[r²SCAN with spin–orbit coupling] tetragonal CuAuIn2Se4 (I-42m), hole carriers (remark: The undoped crystal's own electrons and holes change the coefficient by 10 μV/K or more up to 10¹⁹ per cm³ at 300 K, up to 10²⁰ at 600 K and up to 10²⁰ at 900 K, and the second set's often at heavier doping and lower temperature too. Those values, of which some even have their sign reversed, hang on the gap, and on giving electrons and holes the same relaxation time. r2SCAN usually makes a gap too narrow. HSE06 gives these bands a gap of 0.22 eV): peak τ-scaled power factor σS²/τ at 300 K = 12 ×10¹⁰ W/(m K² s), peak τ-scaled power factor σS²/τ at 600 K = 37 ×10¹⁰ W/(m K² s), peak τ-scaled power factor σS²/τ at 900 K = 62 ×10¹⁰ W/(m K² s)
[r²SCAN+rVV10 shifted to the HSE06 gap] C18H20N2O4S2 (P-1): refractive index (589 nm, 47° from c) = 1.57, index of refraction at 589 nm along a principal axis tilted 19° from a = 1.86, refractive index n at 36° from [010] (λ = 589 nm) = 2.10
[r2SCAN meta-GGA] PdSn2 (I41/acd): imaginary part of the dielectric constant due to interband transitions at 3 eV = 14, imaginary part of the dielectric constant due to interband transitions at 5 eV = 7.3
[BEEF-vdW] Ti3MoCo2Si3 (Amm2): V/N = 14 Å³ per atom
[r²SCAN+U] rhombohedral MnTi3(PO4)6 (R3): Bader partial charge averaged over Mn sites = 2.16 e, Bader partial charge averaged over Ti sites = 2.52 e, Bader partial charge averaged over P sites = 3.91 e, Bader partial charge averaged over O sites = -1.38 e
[r2SCAN meta-GGA] orthorhombic CsVO3 (Pbcm): hole effective mass along a = 3.9 mₑ, effective hole mass along the crystallographic c axis = 16 mₑ, mh* (∥ b) = 40 mₑ
[PBEsol+DMFT] Hf2VW3 (P4/mmm), on the lattice of Ta2VW3: long-time d-shell moment in the paramagnet (maximum over sites) = 0.193 Bohr magnetons, maximum short-time (τ = 0) d-shell moment = 1.769 Bohr magnetons, quasiparticle mass enhancement 1/Z = 1.042
[r²SCAN+U shifted to the HSE06 gap] monoclinic Mn5Ti3O16 (Cm): static refractive index n(0) = 2.44, electronic part of the relative permittivity (εel) = 5.96, RI at 589 nm = 2.58, static electronic birefringence = 0.117, optical birefringence at 589 nm = 0.124, νd = 13
[r²SCAN with HSE06 band edges] MgPd2PtO6 (Cmmm), Pt on Mg's site: charge-state transition level (+1/0) referenced to the VBM = 0.47 eV
[r2SCAN meta-GGA] Y2RuPdAl4 (Amm2): C11 = 142 GPa, C12 = 95.3 GPa, C13 = 50.3 GPa, C22 = 172 GPa, C23 = 71.5 GPa, C33 = 110 GPa
[AM05] rhombohedral Pb5SSe3Te (R3m) (remark: doubtful): electron effective mass = 0.13 mₑ
[r2SCAN meta-GGA] MnAu5Zn4 (P4/mmm): worst-axis resistivity scaling figure of merit ρ0 × λ = 12.8 ×10⁻¹⁶ Ω m², spin polarisation of the current = 18 %